r2SCAN run on RbGd(SeO4)2 (space group C2/m) finished: volume per atom = 18.7 Å³/atom